We ran r²SCAN on Sr2PtRuO6 (space group C2/m) and found that its E_above_hull is 76 meV/atom, its crystal binding energy relative to isolated atoms is 5.10 eV per atom, its DOS at the Fermi level is 0.16 per eV per atom, its bare Sommerfeld coefficient is 3.9 mJ/(mol K²), its mass density is 7.60 g/cm^3 and its E_form (SOC) is -1.854 eV per atom.

We ran r²SCAN on tetragonal P2ScY (space group P4/mmm, #123) and found that its average linear thermal expansion coefficient at 300 K is 9.876 ppm/K, its Grüneisen coefficient at a temperature of 300 K is 1.560, its constant-pressure heat capacity (Cp) at 300 K is 91.36 J/(mol K) and its entropy at 298.15 K is 104.32 J/(mol K).

When trigonal Ag2CoNi3 (space group P3m1, #156) is calculated with PBEsol+DMFT, the Sommerfeld constant is 75.06 mJ/(mol K²).

When rhombohedral La8S3SiTe4 (space group R-3m, #166) is calculated with r2SCAN+rVV10, the E_above_hull is 13 meV/atom, the crystal binding energy relative to isolated atoms is 5.59 eV per atom, the DOS at the Fermi level is 0.47 per eV per atom, the bare Sommerfeld coefficient is 17.6 mJ/(mol K²), the mass density is 6.03 g/cm^3 and the E_form (SOC) is -1.970 eV per atom.

When monoclinic Fe2Ni3Rh4 (space group C2/m, #12) is calculated with r²SCAN, the E_above_hull is 82 meV/atom, the crystal binding energy relative to isolated atoms is 5.04 eV per atom, the DOS at the Fermi level is 0.87 per eV per atom, the bare Sommerfeld coefficient is 18.45 mJ/(mol K²) and the mass density is 10.23 g/cm^3.

We ran PBEsol+DMFT on tetragonal AsCuSe4 (space group I41md, #109) and found that its Sommerfeld constant is 2.874 mJ/(mol K²).

When rhombohedral As3BaSn3 (space group R-3, #148) is calculated with r2SCAN+rVV10, the E_above_hull is 81 meV/atom, the crystal binding energy relative to isolated atoms is 3.53 eV per atom, the DOS at the Fermi level is 0.13 per eV per atom, the bare Sommerfeld coefficient is 2.24 mJ/(mol K²), the mass density is 5.55 g/cm^3 and the E_form (SOC) is -0.415 eV per atom.

We ran r²SCAN on cubic CoNiScSn (space group F-43m, #216) and found that its E_above_hull is 22 meV/atom, its crystal binding energy relative to isolated atoms is 4.63 eV per atom, its DOS at the Fermi level is 0.23 per eV per atom, its bare Sommerfeld coefficient is 2.16 mJ/(mol K²), its mass density is 7.69 g/cm^3 and its E_form (SOC) is -0.465 eV per atom.

We ran r²SCAN on orthorhombic Ag3Ca3P (space group Cmcm, #63) and found that its E_above_hull is 42 meV/atom, its crystal binding energy relative to isolated atoms is 3.22 eV per atom, its DOS at the Fermi level is 0.31 per eV per atom, its bare Sommerfeld coefficient is 5.04 mJ/(mol K²) and its mass density is 4.60 g/cm^3.

When high-pressure clinoenstatite (magnesium metasilicate) (MgSiO3) (space group C2/c, #15) is calculated with r²SCAN, the heat capacity C_v at 50 K is 4.0 J/(mol K), the heat capacity C_v at 100 K is 22.0 J/(mol K), the heat capacity C_v at 200 K is 57.5 J/(mol K), the heat capacity C_v at 298 K is 80.0 J/(mol K), the heat capacity C_v at 600 K is 108.5 J/(mol K) and the heat capacity C_v at 1000 K is 118.0 J/(mol K). Experimentally, MgSiO3 (phase not stated) has a heat capacity of 19.586 cal/(mol K) (298 K).

When tetragonal SiV2 (space group I4/mcm, #140) is calculated with PBEsol+DMFT, the Sommerfeld constant is 10.017 mJ/(mol K²).

When cubic GaNY3 (space group Pm-3m, #221) is calculated with r²SCAN, the E_above_hull is 0.0 meV/atom, the crystal binding energy relative to isolated atoms is 5.12 eV per atom, the DOS at the Fermi level is 0.37 per eV per atom, the bare Sommerfeld coefficient is 4.35 mJ/(mol K²) and the mass density is 5.48 g/cm^3.

When LiCu3MnSe4 (space group P-43m) is calculated with r²SCAN, the E_above_hull is 35 meV/atom, the crystal binding energy relative to isolated atoms is 3.49 eV per atom, the DOS at the Fermi level is 0.41 per eV per atom, the bare Sommerfeld coefficient is 8.73 mJ/(mol K²) and the mass density is 5.16 g/cm^3.

When tetragonal HfNbO4 (space group I-4m2, #119) (at 8 GPa) is calculated with PBEsol+DMFT, the Sommerfeld constant is 29.034 mJ/(mol K²).

We ran PBEsol+DMFT on MgNi5 (space group Cmmm) and found that its Sommerfeld constant is 67.14 mJ/(mol K²).

When hexagonal Co6NiP4 (space group P-6m2, #187) is calculated with r²SCAN, the E_above_hull is 44 meV/atom, the crystal binding energy relative to isolated atoms is 4.67 eV per atom, the DOS at the Fermi level is 0.38 per eV per atom, the bare Sommerfeld coefficient is 10.0 mJ/(mol K²) and the mass density is 7.54 g/cm^3.

We ran GGA-PBEsol on cubic NiRh3Si8 (space group Pm-3m, #221) and found that its average linear thermal expansion coefficient at 300 K is 7.654 ppm/K, its Grüneisen coefficient at a temperature of 300 K is 1.596, its constant-pressure heat capacity (Cp) at 300 K is 265.9 J/(mol K) and its entropy at 298.15 K is 287.8 J/(mol K).

When tetragonal AlMgMn2Sc (space group I-4m2, #119) is calculated with PBEsol+DMFT, the Sommerfeld constant is 38.850 mJ/(mol K²).

We ran r²SCAN on hexagonal tantalum (Ta) (space group P63/mmc, #194) and found that its E_above_hull is 96 meV/atom, its crystal binding energy relative to isolated atoms is 7.87 eV per atom, its DOS at the Fermi level is 0.45 per eV per atom, its bare Sommerfeld coefficient is 1.05 mJ/(mol K²), its mass density is 16.19 g/cm^3 and its E_form (SOC) is 0.085 eV per atom. As measured, Ta (Im-3m) has a cohesive energy of 781 kJ/mol (0 K), a Sommerfeld coefficient of 6.15 mJ/(mol K²) and a density of 16.6 g/cm³ (bulk).

When ZrPtNiCu (space group Pmmm) is calculated with PBEsol+DMFT, the Sommerfeld constant is 9.188 mJ/(mol K²).

When trigonal AuCuNi2Sn4 (space group P-3m1, #164) is calculated with PBEsol+DMFT, the Sommerfeld constant is 8.480 mJ/(mol K²).

We ran r²SCAN on cubic La6O12Sb4Se3 (space group Fd-3m, #227) and found that its heat capacity C_v at 50 K is 155 J/(mol K), its heat capacity C_v at 100 K is 300 J/(mol K), its heat capacity C_v at 200 K is 460 J/(mol K), its heat capacity C_v at 298 K is 532 J/(mol K), its heat capacity C_v at 600 K is 598 J/(mol K) and its heat capacity C_v at 1000 K is 612 J/(mol K).

We ran r2SCAN+rVV10 on BiGeTe3 (space group P21/m) and found that its E_above_hull is 84 meV/atom, its crystal binding energy relative to isolated atoms is 2.93 eV per atom, its DOS at the Fermi level is 0.32 per eV per atom, its bare Sommerfeld coefficient is 3.75 mJ/(mol K²), its mass density is 6.98 g/cm^3 and its E_form (SOC) is -0.067 eV per atom.

When D022 vanadium trialuminide (VAl3) (space group I4/mmm, #139) is calculated with PBEsol+DMFT, the Sommerfeld constant is 3.008 mJ/(mol K²).